Computed values

Co2CrTi3(PO4)6 (R3) by r2SCAN+U => C11 252 GPa, C12 116 GPa, C13 93.6 GPa, C33 205 GPa, C44 55.1 GPa, C14 -3.6 GPa
Sc3ZrO6 (P21/m) by r2SCAN meta-GGA => C11 339 GPa, C12 109 GPa, C13 149 GPa, C22 342 GPa, C23 129 GPa, C33 354 GPa